DFT results

[r²SCAN] orthorhombic LaScO3: unit cell volume (Z = 4) = 266.4 Å³
[GGA-PBE] quadruple perovskite LaCu3Fe4O12: unit-cell volume (Z = 2) = 394.4 Å³
[r²SCAN] BaGa2O4 (P63, No. 173): cell volume V = 879.2 Å³, number of formula units Z = 8
[PET-OMat-S (machine-learned potential)] CdNi2O4 (Fd-3m): conventional cell volume (56 atoms) = 648.5 Å³, volume per atom = 11.58 Å³
[HSE06+D3(BJ)] Zr3SSe5 (P3m1, No. 156): unit cell volume = 209.9 Å³, number of atoms in the cell = 9
[r²SCAN+U+rVV10] MnNbOF5·4H2O (P21): unit cell volume (40 atoms) = 396.8 Å³
[AM05] Ga6PNAs3Sb (Pm): unit cell volume (12 atoms) = 255.4 Å³
[GGA-PBEsol] BaAl2PbO6 (I-42m, No. 121): volume of the conventional unit cell (Z = 2) = 224.0 Å³